formula; space group; method; result; expt.
MoIr2; Cmcm; r²SCAN; "energy above hull (E_hull) 12 meV per atom; cohesive energy (E_coh) 6.98 eV per atom; density of states at the Fermi energy 0.65 per eV per atom; bare electronic specific heat coefficient γ 4.62 mJ/(mol K²); calculated density 18.33 g/cm³; E_form (SOC) -0.348 eV per atom"; -
VCrIrSi; F-43m; r²SCAN; "energy above hull (E_hull) 126 meV per atom; cohesive energy (E_coh) 5.46 eV per atom; density of states at the Fermi energy 0.27 per eV per atom; bare electronic specific heat coefficient γ 2.52 mJ/(mol K²); calculated density 10.78 g/cm³; E_form (SOC) -0.472 eV per atom"; -
Fe2Pd8Sb; C2/m; r²SCAN; "energy above hull (E_hull) 24 meV per atom; cohesive energy (E_coh) 4.29 eV per atom; density of states at the Fermi energy 0.51 per eV per atom; bare electronic specific heat coefficient γ 13.3 mJ/(mol K²); calculated density 10.86 g/cm³; E_form (SOC) -0.228 eV per atom"; -
V2P; Pnma; r²SCAN; "energy above hull (E_hull) 0.0 meV per atom; cohesive energy (E_coh) 5.11 eV per atom; density of states at the Fermi energy 0.64 per eV per atom; bare electronic specific heat coefficient γ 4.56 mJ/(mol K²); calculated density 5.86 g/cm³"; -
Mg3Pt4In; I4/mmm; r²SCAN; "energy above hull (E_hull) 3 meV per atom; cohesive energy (E_coh) 4.62 eV per atom; density of states at the Fermi energy 0.20 per eV per atom; bare electronic specific heat coefficient γ 3.76 mJ/(mol K²); calculated density 12.58 g/cm³; E_form (SOC) -0.799 eV per atom"; -
V3MoRu2; Cmmm; r²SCAN; "energy above hull (E_hull) 6 meV per atom; cohesive energy (E_coh) 5.68 eV per atom; density of states at the Fermi energy 0.78 per eV per atom; bare electronic specific heat coefficient γ 10.98 mJ/(mol K²); calculated density 9.16 g/cm³"; -
Fe6Si5; C2/m; r²SCAN; "energy above hull (E_hull) 77 meV per atom; cohesive energy (E_coh) 4.85 eV per atom; density of states at the Fermi energy 0.47 per eV per atom; bare electronic specific heat coefficient γ 12.2 mJ/(mol K²); calculated density 6.16 g/cm³"; -
EuGa2; P6/mmm; r²SCAN; "energy above hull (E_hull) 0.0 meV per atom; cohesive energy (E_coh) 3.26 eV per atom; density of states at the Fermi energy 0.95 per eV per atom; bare electronic specific heat coefficient γ 6.69 mJ/(mol K²); calculated density 6.79 g/cm³"; -
NaCl-type AmN; -; r²SCAN; "energy above hull (E_hull) 0.0 meV per atom; cohesive energy (E_coh) 4.84 eV per atom; density of states at the Fermi energy 1.02 per eV per atom; bare electronic specific heat coefficient γ 4.80 mJ/(mol K²); calculated density 13.64 g/cm³; E_form (SOC) -1.411 eV per atom"; density = 13620 kg/m³, or 13.62 g/cm³ (298 K)
LaMgCuZn; F-43m; r²SCAN; "energy above hull (E_hull) 31 meV per atom; cohesive energy (E_coh) 2.98 eV per atom; density of states at the Fermi energy 0.45 per eV per atom; bare electronic specific heat coefficient γ 4.28 mJ/(mol K²); calculated density 5.75 g/cm³"; -
Sr2Mg17; P63/mmc; r²SCAN; "energy above hull (E_hull) 0.0 meV per atom; cohesive energy (E_coh) 1.77 eV per atom; density of states at the Fermi energy 0.45 per eV per atom; bare electronic specific heat coefficient γ 20.3 mJ/(mol K²); calculated density 2.00 g/cm³"; -
AgCu2NiCl6; P-1; r2SCAN+U; "energy above hull (E_hull) 68 meV per atom; density of states at the Fermi energy 0.52 per eV per atom; bare electronic specific heat coefficient γ 12.2 mJ/(mol K²); calculated density 4.00 g/cm³"; -